Simulation summary

| compound | space group | system | functional | two-signed Seebeck coefficient at room temperature [μV K⁻¹] |
|---|---|---|---|---|
| PtBa₂B₁₀ | Pbam, orthorhombic | temperature: 300, bands: hse06, doping: 20 | Boltzmann transport in two models of scattering (r²SCAN's bands fitted to HSE06's, with spin-orbit coupling) | 0.0 |